{"formula": "TiMo3S5Se3", "sg": "Cm", "case": "neutral Se-on-S antisite defect (Se_S) (site 2 of 5), 24-atom cell", "xc": "GFN1-xTB (tight binding)", "remark": "doubtful: it relaxed to a cell whose proportions differ from the given one's by over 8%", "density of states within about 0.4 eV of the Fermi level [states/eV per atom]": 0.431}
{"formula": "Ti32C16ON16", "sg": "R3m", "case": "no spin", "xc": "r2SCAN meta-GGA", "volume [Å³/atom]": 9.8}
{"formula": "Na2NbF6", "sg": "P4_2/mnm", "xc": "r2SCAN shifted to the HSE06 gap", "refractive index at 589 nm (across c)": 1.45, "refractive index at 589 nm (along c)": 1.47}
{"formula": "Y2Zr3Ga4", "sg": "P2_1/c", "xc": "r2SCAN meta-GGA", "states at the Fermi level per eV per atom of its element (Y 4d)": 0.65, "states at the Fermi level per eV per atom of its element (Zr 4d)": 0.82, "states at the Fermi level per eV per atom of its element (Ga 4s)": 0.009, "states at the Fermi level per eV per atom of its element (Ga 4p)": 0.24}
{"formula": "ZrZn2Ga", "sg": "P4/mmm", "xc": "r2SCAN meta-GGA", "interband ε2 (0.5 eV)": 19, "interband ε2 (0.75 eV)": 19, "interband ε2 (1 eV)": 19, "interband ε2 (1.25 eV)": 18, "interband ε2 (1.5 eV)": 15, "interband ε2 (2 eV)": 12}
{"formula": "Ba2ScPd4Sb3", "sg": "P-4m2", "xc": "r2SCAN meta-GGA", "electrons per atom (filled shells, Sb 5s)": 1.6, "band centre from the Fermi level (filled shells, Sb 5s) [eV]": -9.75, "electrons per atom (filled shells, Sb 5p)": 3.9, "band centre from the Fermi level (filled shells, Sb 5p) [eV]": -3.07}
{"formula": "barium lithium orthosilicate (Li2BaSiO4)", "sg": "P6_3cm", "xc": "r2SCAN meta-GGA", "switching barrier upper bound [meV/atom]": 240, "polar well depth upper bound [meV/atom]": 240, "ideal switching field upper bound [MV/cm]": 118, "non-polar reference's energy above the crystal [meV/atom]": 240}
{"formula": "Ca2Rh3As4", "sg": "Fmmm", "xc": "r2SCAN meta-GGA", "resistivity times mean free path along worst axis [×10⁻¹⁶ Ω m²]": 45.8, "spin polarisation of current [%]": 41}
{"formula": "LiGe3SbTe5", "sg": "R3m", "xc": "HSE06 hybrid DFT", "volume [Å³/atom]": 27.6}
{"formula": "HfNbW2Si2", "sg": "Amm2", "xc": "r2SCAN meta-GGA", "density [g/cm³]": 11.99, "mean distance to the nearest neighbour [Å]": 2.561, "lattice constant a [Å]": 3.372, "lattice constant b [Å]": 4.592, "lattice constant c [Å]": 12.44, "mean distance from the Nb site to its 10 nearest neighbours [Å]": 2.818}
{"formula": "Rb2TiOs3O12", "sg": "C2", "xc": "r2SCAN meta-GGA", "net spin moment (with spin-orbit coupling) [μB per formula unit]": 1.00}
{"formula": "thallous hexafluorophosphate (TlPF6)", "sg": "R-3", "xc": "r2SCAN meta-GGA", "electron density of states mass [m_e]": 1.6, "effective density of conduction states at 300 K [per cm³]": 5.1e+19, "distance to the next conduction band [eV]": 1.62, "hole mass [m_e]": 3.4, "hole density of states mass [m_e]": 12, "effective density of valence states at 300 K [per cm³]": 1.1e+21}
{"formula": "Cu2AlS3", "sg": "Cc", "xc": "r2SCAN meta-GGA", "field gradient Vzz (Al) [×10²¹ V/m²]": -0.85, "field gradient's asymmetry (Al)": 0.83, "quadrupole coupling size (Al) [MHz]": 3.01, "highest NQR line (Al) [MHz]": 0.819}
{"formula": "Ca4Mg3", "sg": "R-3", "xc": "r2SCAN meta-GGA", "plasma frequency [eV]": 3.57, "rms Fermi velocity [×10⁵ m/s]": 4.22, "resistivity times mean free path [×10⁻¹⁶ Ω m²]": 17.6, "lowest plasma frequency [eV]": 3.54, "highest plasma frequency [eV]": 3.63, "resistivity times mean free path along best axis [×10⁻¹⁶ Ω m²]": 17.4}
{"formula": "C10H20N2O6", "sg": "P2_1/c", "xc": "r2SCAN+rVV10", "hole mass (along b) [m_e]": 48}
{"formula": "Zr2NiSb", "sg": "Amm2", "xc": "r2SCAN meta-GGA", "remark": "without LO-TO splitting", "top optical phonon [cm-1]": 231}
{"formula": "Lu5In3O", "sg": "I4/mcm", "xc": "r2SCAN meta-GGA", "superconducting temperature at other mu star (0.10) [K]": 0.00, "superconducting temperature at other mu star (0.16) [K]": 0.00}
{"formula": "Na4TlCu3F12", "sg": "Im-3", "xc": "r2SCAN+U", "states at the Fermi level per eV per atom of its element (Tl 6s)": 0.007, "states at the Fermi level per eV per atom of its element (Tl 6p)": 0.037, "states at the Fermi level per eV per atom of its element (Cu 3d)": 1.68, "states at the Fermi level per eV per atom of its element (F 2p)": 0.81}
{"formula": "cubic NiAl(110)/tetragonal Ba2ZnN2(001) stack", "xc": "r2SCAN+rVV10", "remark": "this method failed a lab check: work of separation", "work of separation [J/m²]": 1.01}
{"formula": "Be2TeS", "sg": "I-42d", "xc": "r2SCAN meta-GGA", "static permittivity": 8.1}
{"formula": "antiperovskite Ba3SnO", "sg": "Pm-3m", "case": "119Sn Mössbauer spectrum", "xc": "r2SCAN+rVV10", "isomer shift against CaSnO3 or SnO2 (Sn) [mm/s]": 1.83, "quadrupole splitting (Sn) [mm/s]": 0.00}
{"formula": "1T-zirconium(IV) telluride", "xc": "PBEsol with the coupling to phonons", "Sommerfeld coefficient γ [mJ/(mol K²)]": 3.80}
{"formula": "beta-silver bismuth diselenide", "xc": "r2SCAN+SOC", "remark": "The undoped crystal's own electrons and holes change the coefficient by 10 μV/K or more up to 10¹⁸ per cm³ at 300 K, up to 10¹⁹ at 600 K and up to 10²⁰ at 900 K, and the second set's often at heavier doping and lower temperature too. Those values hang on the gap, and on giving electrons and holes the same relaxation time. r2SCAN usually makes a gap too narrow. HSE06 gives these bands a gap of 0.38 eV", "undoped Seebeck coefficient (300 K) [μV/K]": 112, "undoped Seebeck coefficient (600 K) [μV/K]": 118, "undoped Seebeck coefficient (900 K) [μV/K]": 119}
{"formula": "BaCaRu2Si2", "sg": "P4mm", "xc": "r2SCAN meta-GGA", "absorption of a small sphere in water (400 to 700 nm) [μm²/μm³]": 19, "absorption of a small sphere in water (700 to 1350 nm) [μm²/μm³]": 8.5}